Computed values

r2SCAN meta-GGA predicts that Ti₄Ru₃Pd (space group Pmmm) has a Ti 3d PDOS per atom integrated over occupied states of 2.8, an occupied Ti 3d band centre relative to EF of -2.75 eV, a Ru 4d PDOS per atom integrated over occupied states of 7.4, an occupied Ru 4d band centre relative to EF of -3.15 eV, a Pd 4d PDOS per atom integrated over occupied states of 9.2 and an occupied Pd 4d band centre relative to EF of -4.39 eV.

r2SCAN meta-GGA predicts that Ta₂V₃Pt (space group P6₃/mmc) has a DOS(EF) (with SOC) of 0.86 per eV per atom and a cohesive energy including spin-orbit coupling of 6.09 eV atom⁻¹.

r2SCAN+U predicts that gillespite-type CaCrSi₄O₁₀ has a square root of the c-axis mean-square displacement (MSD) of Ca at 298 K of 0.092 angstrom, a root mean square atomic displacement (Ca, ⊥ c, 298 K) of 0.090 angstrom, a square root of the c-axis mean-square displacement (MSD) of Cr at 298 K of 0.104 angstrom, a root mean square atomic displacement (Cr, ⊥ c, 298 K) of 0.068 angstrom, a square root of the c-axis mean-square displacement (MSD) of Si at 298 K of 0.082 angstrom and a root mean square atomic displacement (Si, ⊥ c, 298 K) of 0.072 angstrom.

PET-OMat-S (machine-learned potential) predicts that MnFe3Co2Pd4 (space group Pmm2) has a frequency of the lowest Γ-point optical mode (negative values denote imaginary frequencies) of 58.10 cm^-1.

r2SCAN+rVV10 predicts that K4HI2Cl (space group P2/m) has an average partial charge on potassium by Bader partitioning of 0.82 e, an average partial charge on hydrogen by Bader partitioning of -0.80 e, an average partial charge on iodine by Bader partitioning of -0.82 e and an average partial charge on chlorine by Bader partitioning of -0.86 e.

HSE06 hybrid DFT gives Ca₂TaWO₆ (space group P2₁/c) a high-frequency dielectric constant of 5.56, a refractive index n of 2.36, a refractive index anisotropy (Δn) of 0.117, a below-bandgap Fresnel reflectance of 0.163 and a clamped-ion polarisability of 17.7 Å³ per formula unit.

r2SCAN+rVV10 predicts that W4Se5Te3 (space group P3m1) (+3% uniaxial strain along [1-100]) has a unit cell dimension a of 3.456 angstrom, a lattice constant c of 26.98 angstrom, a D_calc of 9.165 g/cm³, a mean nearest-neighbor separation of 2.598 angstrom, a distance from tungsten to the closest atom in its first coordination shell of 2.542 angstrom and a maximum distance from W to its first-shell neighbors of 2.726 angstrom.

r2SCAN meta-GGA predicts that ScIrAl (space group Pnma) has an interband contribution to ε2 at 3 eV of 16 and an interband contribution to ε2 at 5 eV of 8.2.

r2SCAN+rVV10 gives C₁₃H₂₃N₃O₃ (space group P1) a me* (DOS) of 8.3 mₑ, an effective density of states at the conduction band edge at room temperature of 6e+20 cm⁻³, an energy separation to the next conduction band of 0.19 eV, an effective mass (holes) of 8.2 mₑ, a density-of-states mass md* for holes of 8.5 mₑ and a VB effective density of states at room temperature of 6.2e+20 cm⁻³.

r2SCAN+D3 predicts that Mn3O4 (space group I41/amd) (remark: D3 may have made this false) has an isotropic shear modulus of 47.6 GPa, a polycrystalline Young's modulus E of 129 GPa, a Poisson coefficient ν in the isotropic approximation of 0.354, a stiffness matrix element C11 of 272 GPa, a stiffness matrix element C12 of 93.2 GPa and a stiffness matrix element C13 of 111 GPa.

r2SCAN meta-GGA predicts that CaAsP₂ (space group P-1) has an average partial charge on calcium by Bader partitioning of 1.45 e, an average partial charge on arsenic by Bader partitioning of -0.58 e and an average partial charge on phosphorus by Bader partitioning of -0.43 e.

r2SCAN+U gives V₂O₃(OH)₃ (space group P-1) a density-of-states mass md* for holes of 8.6 mₑ, a VB effective density of states at room temperature of 6.3e+20 cm⁻³, an energy separation to the next valence band of the same spin of 0.03 eV and an energy separation between the spin-up and spin-down valence-band maxima of 0.07 eV.

DFT-LDA gives Sc₃Zn₂Sn (space group P4/mmm) a N(E) within ~0.2 eV of EF of 0.713 states/eV per atom.

r2SCAN with HSE06 band edges gives an In self-interstitial in indium orthovanadate (space group Cmcm) a number of unpaired electrons per defect of charge +3 of 0.00, a number of unpaired electrons per defect of charge +2 of 1, a number of unpaired electrons per defect of charge +1 of 0.00 and a number of unpaired electrons per defect of charge -1 of 2.

r2SCAN meta-GGA gives Fe2Co (space group P-3m1) a Fe 3d PDOS per atom integrated over occupied states of 6.7, an occupied Fe 3d band centre relative to EF of -2.72 eV, a Co 3d PDOS per atom integrated over occupied states of 7.8 and an occupied Co 3d band centre relative to EF of -2.64 eV.

r2SCAN meta-GGA predicts that Zn₂InSbO₆ (space group R3) has a calculated spin-orbit-corrected direct band-gap energy of 1.92 eV.